| Compound | Symmetry | Method | Result |
|---|---|---|---|
| ordered MgTe0.2Se0.8 | #156 | r²SCAN+rVV10 | Psp 48.8 μC cm⁻²; upper bound on the polarization switching barrier 67.1 meV/atom; potential-well depth of the polar phase (upper limit) 59.4 meV/atom; upper limit of the intrinsic coercive field 28.6 MV/cm; E_nonpolar − E_polar 59.4 meV/atom |
| Zn3In2Se6 | #146 | r²SCAN+rVV10 | Psp 55.9 μC cm⁻²; upper bound on the polarization switching barrier 117 meV/atom; potential-well depth of the polar phase (upper limit) 117 meV/atom; upper limit of the intrinsic coercive field 29.4 MV/cm; E_nonpolar − E_polar 117 meV/atom |
| PdO2 | #186 | r²SCAN+rVV10 | Psp 0.0 μC cm⁻²; upper bound on the polarization switching barrier 8.1 meV/atom; potential-well depth of the polar phase (upper limit) 8.1 meV/atom; E_nonpolar − E_polar 8.1 meV/atom |